Task: estimate the MACE-MPA-0 (machine-learned potential) result for Cu2AlGaS4 in I-4.
Answer: cell volume V 303.8 Å³ and number of formula units Z 2

Task: estimate the GGA-PBEsol result for tetragonal barium tungsten oxide.
Answer: cell volume V 394.6 Å³ and number of atoms in the cell 24